Calculated properties

PBEsol predicts that ReNiZn4Cd2 (P4/mmm) has a theoretical density of 10.39 g/cm³, a mean nearest-neighbor separation of 2.702 Å, a lattice parameter along the a axis of 5.651 Å, a c-axis length of 3.660 Å and an average Re-site bond length (12 nearest neighbors) of 2.757 Å.
r2SCAN predicts that Rb2TlGa3F12 (R-3m) has an E_hull of 13 meV per atom, a cohesive energy Ec of 4.14 eV/atom, a theoretical density of 4.76 g/cm³ and a heat of formation with spin-orbit effects included of -2.870 eV/atom.
r2SCAN predicts that CrMn (Imma) has a theoretical E_gap of 0.00 eV.
r²SCAN+U+rVV10 predicts that triclinic C6H12K2MnN8O16 (P-1) has an E_hull of 414 meV per atom and a theoretical density of 2.11 g/cm³.
r2SCAN gives HfZrSi4C6 (Cm) (+1% biaxial strain in the (001) plane) a hole effective mass (harmonic mean over directions) of 0.882 m0, a strain energy Es of 2.292 meV per atom and a mean in-plane stress σ∥ (positive = tensile) of 3.127 GPa.
r²SCAN+U predicts that CeCmV2O8 (I-4m2) has a NN V–O separation of 1.71 Å, a shortest Cm–O bond length of 2.40 Å and a NN Ce–O separation of 2.42 Å.
r²SCAN+rVV10 predicts that tetragonal LaRuGa3 (I4mm) has a surface energy weighted by Wulff facet area fractions of 1.306 J m-2, a percentage area of the main crystallographic form in the equilibrium habit of 26 %, a flatness of the Wulff construction of 1, a particle elongation (Gibbs–Wulff construction) of 1.05, a Wadell sphericity of the Wulff polyhedron of 0.97 and an energy of formation of a 5 nm nanocrystal of -0.338 eV/atom.
r²SCAN+rVV10 gives gallium-antimony-selenium glass (7 at.% Ga, 17 at.% Sb and 76 at.% Se) (remark: a learned potential made the glass) a phonon heat capacity Cv(100 K) in the harmonic approximation of 0.215 J/g·K, a phonon heat capacity Cv(150 K) in the harmonic approximation of 0.250 J/g·K, a phonon heat capacity Cv(200 K) in the harmonic approximation of 0.266 J/g·K, a phonon heat capacity Cv(250 K) in the harmonic approximation of 0.275 J/g·K, a phonon heat capacity Cv(300 K) in the harmonic approximation of 0.279 J/g·K and a phonon heat capacity Cv(400 K) in the harmonic approximation of 0.285 J/g·K.